DFT results

Crystal; Space group; Method; Inelastic lifetime τ of 2 eV electrons in the G0W0 approximation [fs]; Electron IMFP at 2 eV (G0W0) [nm]; Electron IMFP at 5 eV (G0W0) [nm]
MgTaN₂; I4₁/amd; G0W0@r2SCAN; 4.9; 2.76; 1.8